First-principles data

Ge2Rh2U(100) surface (P4/nmm), 8.3 Å thick layer | GGA-PBEsol (remark: not the ground state) | mean nearest-neighbour distance 2.525 angstrom | film thickness t from the outermost nuclear positions 6.725 angstrom | minimum interatomic distance 2.416 angstrom